Crystal & Method & Volume of the conventional unit cell (8 atoms) [Å³] \\
\hline
O'3-sodium nickel oxide & r²SCAN & 78.16 \\